At the LDA against the same mixture relaxed again level, ZrMoN (space group #129) (compare: mixture) shows a ΔE_LDA vs. competing-phase mixture of 27 meV/atom.
At the LDA against the same mixture relaxed again level, Sc₂CuSi (space group #38) (compare: mixture) shows a ΔE_LDA vs. competing-phase mixture of 55 meV/atom.